DFT results

crystal; space group; functional; result; lab value
LaMg9Rh2; I41/amd, no. 141; r2SCAN meta-GGA; "energy above hull 45 meV/atom; cohesive energy 2.77 eV/atom; states at Fermi level 0.47 per eV per atom; unenhanced Sommerfeld coefficient 13.3 mJ/(mol K²); density 3.69 g/cm³"; -
Cu3GeSe2S2; C2; r2SCAN meta-GGA; "energy above hull 4 meV/atom; cohesive energy 3.68 eV/atom; states at Fermi level 0.56 per eV per atom; unenhanced Sommerfeld coefficient 10.64 mJ/(mol K²); density 5.18 g/cm³"; -
Na2CuMnI6; R3, no. 146; r2SCAN+U+rVV10; "energy above hull 102 meV/atom; states at Fermi level 0.54 per eV per atom; unenhanced Sommerfeld coefficient 12.7 mJ/(mol K²); density 4.47 g/cm³; formation energy with spin-orbit coupling -0.785 eV/atom"; -
Ti3Cr8Al; R3m, no. 160; r2SCAN meta-GGA; "energy above hull 202 meV/atom; cohesive energy 3.69 eV/atom; states at Fermi level 0.74 per eV per atom; unenhanced Sommerfeld coefficient 20.8 mJ/(mol K²); density 6.21 g/cm³"; -
BaPt2O4; I41/a; r2SCAN meta-GGA; "energy above hull 37 meV/atom; cohesive energy 4.92 eV/atom; states at Fermi level 0.48 per eV per atom; unenhanced Sommerfeld coefficient 7.98 mJ/(mol K²); density 9.50 g/cm³; formation energy with spin-orbit coupling -1.408 eV/atom"; -
Hf3RhSi3; Cmcm, no. 63; r2SCAN meta-GGA; "energy above hull 0.0 meV/atom; cohesive energy 6.48 eV/atom; states at Fermi level 0.25 per eV per atom; unenhanced Sommerfeld coefficient 4.20 mJ/(mol K²); density 10.45 g/cm³; formation energy with spin-orbit coupling -0.973 eV/atom"; -
Ca4Pd3Au; P4/mmm; r2SCAN meta-GGA; "energy above hull 20 meV/atom; cohesive energy 3.72 eV/atom; states at Fermi level 0.29 per eV per atom; unenhanced Sommerfeld coefficient 5.52 mJ/(mol K²); density 6.37 g/cm³; formation energy with spin-orbit coupling -0.705 eV/atom"; -
WPt5Cu4; P4/mmm, no. 123; r2SCAN meta-GGA; "energy above hull 32 meV/atom; cohesive energy 5.39 eV/atom; states at Fermi level 0.59 per eV per atom; unenhanced Sommerfeld coefficient 13.9 mJ/(mol K²); density 16.97 g/cm³; formation energy with spin-orbit coupling -0.183 eV/atom"; -
HgAs2; C2/m, no. 12; r2SCAN+rVV10; "energy above hull 18 meV/atom; cohesive energy 2.27 eV/atom; states at Fermi level 0.11 per eV per atom; unenhanced Sommerfeld coefficient 0.75 mJ/(mol K²); density 8.06 g/cm³; formation energy with spin-orbit coupling 0.010 eV/atom"; -
ScZrAl; P4/nmm, no. 129; r2SCAN meta-GGA; "energy above hull 82 meV/atom; cohesive energy 4.75 eV/atom; states at Fermi level 0.64 per eV per atom; unenhanced Sommerfeld coefficient 4.53 mJ/(mol K²); density 4.30 g/cm³"; -
BaSr2InN; P4/mmm, no. 123; r2SCAN+rVV10; "energy above hull 76 meV/atom; cohesive energy 3.31 eV/atom; states at Fermi level 0.46 per eV per atom; unenhanced Sommerfeld coefficient 5.45 mJ/(mol K²); density 4.75 g/cm³"; -
ScPd8Al2; Immm, no. 71; r2SCAN meta-GGA; "energy above hull 53 meV/atom; cohesive energy 4.73 eV/atom; states at Fermi level 0.31 per eV per atom; unenhanced Sommerfeld coefficient 8.0 mJ/(mol K²); density 9.36 g/cm³"; -
Zn3In5; Cmmm, no. 65; r2SCAN meta-GGA; "energy above hull 130 meV/atom; cohesive energy 1.93 eV/atom; states at Fermi level 0.37 per eV per atom; unenhanced Sommerfeld coefficient 6.88 mJ/(mol K²); density 7.29 g/cm³"; -
β′-AuZn; -; r2SCAN meta-GGA; "energy above hull 10 meV/atom; cohesive energy 2.67 eV/atom; states at Fermi level 0.23 per eV per atom; unenhanced Sommerfeld coefficient 1.08 mJ/(mol K²); density 13.96 g/cm³; formation energy with spin-orbit coupling -0.229 eV/atom"; formation enthalpy -0.239 eV/atom (298 K)
scandium diiodide (ScI2); P63mc, no. 186; r2SCAN+rVV10; "energy above hull 25 meV/atom; cohesive energy 3.66 eV/atom; states at Fermi level 0.77 per eV per atom; unenhanced Sommerfeld coefficient 5.46 mJ/(mol K²); density 5.00 g/cm³; formation energy with spin-orbit coupling -1.265 eV/atom"; -
Y2MgPd5Zn2; P4/mbm; r2SCAN meta-GGA; "energy above hull 75 meV/atom; cohesive energy 4.06 eV/atom; states at Fermi level 0.44 per eV per atom; unenhanced Sommerfeld coefficient 10.3 mJ/(mol K²); density 8.18 g/cm³"; -
K3NaHg2F9; P-3m1, no. 164; r2SCAN meta-GGA; "energy above hull 28 meV/atom; cohesive energy 3.10 eV/atom; states at Fermi level 0.16 per eV per atom; unenhanced Sommerfeld coefficient 5.7 mJ/(mol K²); density 4.66 g/cm³; formation energy with spin-orbit coupling -2.266 eV/atom"; -
Y10Bi3Te3; P-62m, no. 189; r2SCAN+rVV10; "energy above hull 45 meV/atom; cohesive energy 4.67 eV/atom; states at Fermi level 0.46 per eV per atom; unenhanced Sommerfeld coefficient 17.1 mJ/(mol K²); density 7.08 g/cm³; formation energy with spin-orbit coupling -0.985 eV/atom"; -
TiRh7; Fm-3m, no. 225; r2SCAN meta-GGA; "energy above hull 0.0 meV/atom; cohesive energy 5.70 eV/atom; states at Fermi level 0.79 per eV per atom; unenhanced Sommerfeld coefficient 14.88 mJ/(mol K²); density 11.54 g/cm³"; -
TaMo10; C2/m, no. 12; r2SCAN meta-GGA; "energy above hull 4 meV/atom; cohesive energy 5.89 eV/atom; states at Fermi level 0.47 per eV per atom; unenhanced Sommerfeld coefficient 12.3 mJ/(mol K²); density 10.88 g/cm³; formation energy with spin-orbit coupling -0.051 eV/atom"; -
CaMg4Ag2; P42/mnm, no. 136; r2SCAN meta-GGA; "energy above hull 8 meV/atom; cohesive energy 2.28 eV/atom; states at Fermi level 0.39 per eV per atom; unenhanced Sommerfeld coefficient 6.44 mJ/(mol K²); density 3.69 g/cm³"; -
Ti3InO; Imma, no. 74; r2SCAN meta-GGA; "energy above hull 35 meV/atom; cohesive energy 5.12 eV/atom; states at Fermi level 0.39 per eV per atom; unenhanced Sommerfeld coefficient 4.55 mJ/(mol K²); density 6.09 g/cm³"; -
Y3Pd13B2; P6/mmm; r2SCAN meta-GGA; "energy above hull 84 meV/atom; cohesive energy 4.94 eV/atom; states at Fermi level 0.34 per eV per atom; unenhanced Sommerfeld coefficient 14.4 mJ/(mol K²); density 9.33 g/cm³"; -
RuRh4Ga5; P4/mmm, no. 123; r2SCAN meta-GGA; "energy above hull 14 meV/atom; cohesive energy 4.90 eV/atom; states at Fermi level 0.23 per eV per atom; unenhanced Sommerfeld coefficient 5.5 mJ/(mol K²); density 10.58 g/cm³"; -
La4CoPt; C2/c, no. 15; r2SCAN meta-GGA; "energy above hull 72 meV/atom; cohesive energy 4.78 eV/atom; states at Fermi level 0.92 per eV per atom; unenhanced Sommerfeld coefficient 13.02 mJ/(mol K²); density 7.54 g/cm³; formation energy with spin-orbit coupling -0.419 eV/atom"; -
Ca6Cu2Sn7; C2/m, no. 12; r2SCAN meta-GGA; "energy above hull 0.0 meV/atom; cohesive energy 3.49 eV/atom; states at Fermi level 0.27 per eV per atom; unenhanced Sommerfeld coefficient 9.6 mJ/(mol K²); density 4.98 g/cm³; formation energy with spin-orbit coupling -0.618 eV/atom"; -
Ba6Pd2Pt; Pnnm, no. 58; r2SCAN meta-GGA; "energy above hull 5 meV/atom; cohesive energy 3.44 eV/atom; states at Fermi level 0.42 per eV per atom; unenhanced Sommerfeld coefficient 8.82 mJ/(mol K²); density 5.06 g/cm³; formation energy with spin-orbit coupling -0.519 eV/atom"; -
Sc4Si3; I-43d, no. 220; r2SCAN meta-GGA; "energy above hull 63 meV/atom; cohesive energy 5.07 eV/atom; states at Fermi level 0.13 per eV per atom; unenhanced Sommerfeld coefficient 2.17 mJ/(mol K²); density 3.19 g/cm³"; -
Ru2CrGa; P4/mmm, no. 123; r2SCAN meta-GGA; "energy above hull 16 meV/atom; cohesive energy 4.92 eV/atom; states at Fermi level 0.44 per eV per atom; unenhanced Sommerfeld coefficient 4.16 mJ/(mol K²); density 10.16 g/cm³"; -
BaMg2Zn; Cmcm, no. 63; r2SCAN meta-GGA; "energy above hull 4 meV/atom; cohesive energy 1.87 eV/atom; states at Fermi level 0.61 per eV per atom; unenhanced Sommerfeld coefficient 5.80 mJ/(mol K²); density 3.52 g/cm³"; -
In4CrCl7; C2/m, no. 12; r2SCAN+U+rVV10; "energy above hull 49 meV/atom; states at Fermi level 0.25 per eV per atom; unenhanced Sommerfeld coefficient 7.1 mJ/(mol K²); density 4.01 g/cm³"; -
Ca2YbCu2O4Br2; I4/mmm; r2SCAN+rVV10; "energy above hull 64 meV/atom; cohesive energy 4.88 eV/atom; states at Fermi level 0.58 per eV per atom; unenhanced Sommerfeld coefficient 15.2 mJ/(mol K²); density 5.82 g/cm³; formation energy with spin-orbit coupling -2.217 eV/atom"; -